First-principles data

cubic perovskite TlNiF3 (Pm-3m, No. 221) by r2SCAN linear response, Monte Carlo => AFM transition temperature T_N from linear-response J_ij 246 K